Calculated properties

At the PET-MAD-S 1.6 (machine-learned potential) level, NaCaLaCl6 [P312] shows a volume of the unit cell of 258.8 Å³ and a number of formula units Z of 1. According to optB88-vdW, Cs2CrO4 [Pnma] has a volume of the unit cell of 588.8 Å³, a number of atoms in the cell of 28 and a volume per atom of 21.03 Å³. According to LAK, Cr3Si-type Ti3Hg has a volume of the unit cell (Z = 2) of 144.2 Å³. According to PET-OMat-S (machine-learned potential), Nb2AlC MAX phase has a volume of the unit cell (Z = 2) of 118.6 Å³. At the r²SCAN level, InTaO4 [P21/c] shows a volume of the unit cell of 291.3 Å³ and a number of atoms in the cell of 24. At the BEEF-vdW level, Ba2SnS4 [Ama2] shows a volume of the unit cell of 885.0 Å³ and a number of atoms in the cell of 28. At the PET-OMat-S+D3(BJ) (machine-learned potential) level, GaAl3N4 [P-43m] shows a volume of the unit cell (8 atoms) of 85.57 Å³. According to r2SCAN+rVV10, Mn [Im-3m] has a volume of the unit cell (2 atoms) of 29.48 Å³. At the PBE+D3(BJ) level, Cs2TlBiBr6 [I4/mmm] shows a volume of the unit cell (Z = 2) of 855.8 Å³. According to r2SCAN+rVV10, Sm2Cd3Sn3 [Pmmm] has a volume of the unit cell of 194.7 Å³ and a number of atoms in the cell of 8. According to r²SCAN, Mn2Al [I4/mcm] (remark: not the ground state; doubtful) has a volume of the unit cell (Z = 4) of 146.5 Å³. At the TPSS level, KBaSb [P63/mmc] shows a volume of the unit cell of 237.3 Å³ and a number of formula units Z of 2. According to HSE06, YZrZn2 [Fm-3m] has a volume of the unit cell (Z = 4) of 329.4 Å³. At the PBE level, OsAl3 [P42/mnm] shows a volume of the unit cell of 286.6 Å³ and a number of atoms in the cell of 16. At the r2SCAN+D3(BJ) level, TiSnS3Se [Pm] shows a volume of the unit cell of 132.7 Å³ and a number of formula units Z of 1. According to TM, WCrMo [Fmm2] has a volume of the unit cell of 171.8 Å³, a number of formula units Z of 4 and a volume per atom of 14.31 Å³. At the r²SCAN level, Mn2Si3Ge [Amm2] shows a volume of the unit cell of 144.5 Å³ and a number of atoms in the cell of 12. At the r²SCAN level, Rh3Zn2Ge [Cmmm] shows a volume of the unit cell of 161.0 Å³, a number of formula units Z of 2 and a volume per atom of 13.42 Å³. At the PBEsol level, bcc In shows a volume of the unit cell of 51.61 Å³ and a number of atoms in the cell of 2. According to PBEsol, ZrTi3Si8 [Pmm2] has a volume of the unit cell of 174.5 Å³ and a number of atoms in the cell of 12. According to r²SCAN, Ni3Pb2As2 [P-3m1] has a volume of the unit cell (Z = 1) of 128.4 Å³. At the r²SCAN level, HfZr2N4 [Pnma] shows a volume of the unit cell of 349.2 Å³, a number of formula units Z of 4 and a volume per atom of 12.47 Å³. At the r²SCAN level, PbSn2S3 [Immm] shows a volume of the unit cell (12 atoms) of 302.5 Å³ and a volume per atom of 25.21 Å³. According to r²SCAN, Pd2PtTl3 [Cmmm] has a volume of the unit cell of 260.3 Å³ and a number of formula units Z of 2.